First-principles data

With PBEsol, we obtain for FeCo2Sn3 (Cmmm) a volume of the unit cell (Z = 2) of 199.4 Å³ and a volume per atom of 16.62 Å³.